EuCoSn3 (Cmmm) / PBE+U / cell volume V: 506.6 Å³ / number of atoms in the cell: 20
NaCl-type indium phosphide / GFN1-xTB (tight binding) / cell volume V: 160.6 Å³ / number of atoms in the cell: 8
Rb2Np2Se5 (Cmce, no. 64) / r2SCAN+rVV10 / unit cell volume: 1044 Å³ / number of atoms in the cell: 36
Ti5WGa2 (I4/mmm, no. 139) / rev-vdW-DF2 / volume of the unit cell: 253.9 Å³ / number of atoms in the cell: 16
PdNiSn4 (P4/mmm) / hybrid DFT (HSE06) / conventional cell volume (Z = 1): 127.7 Å³
Fe2O(AsO4) (C2/c) / r2SCAN+U / unit cell volume: 385.3 Å³ / number of atoms in the cell: 32
Ag2CuF6 (P21/c) / DFT (r2SCAN) / unit-cell volume (Z = 2): 238.0 Å³
GdAsO4 (gadolinium arsenate) (I41/a, no. 88) / DFT-PBEsol / unit-cell volume (24 atoms): 285.9 Å³ / volume per atom: 11.91 Å³
Ag5Au2Zn12 (C2/m) / DFT (r2SCAN) / unit cell volume: 596.6 Å³ / number of atoms in the cell: 38
YSc2Sb3 (I4/mmm, no. 139) / DFT (r2SCAN) / unit cell volume: 324.4 Å³ / number of formula units Z: 2
Pu3BiH3 (Pm-3n, no. 223) / DFT (r2SCAN) / unit cell volume: 259.4 Å³ / number of formula units Z: 2
Ag5Sc2F12 (C2/m, no. 12) / DFT (r2SCAN) / unit cell volume: 517.6 Å³ / number of atoms in the cell: 38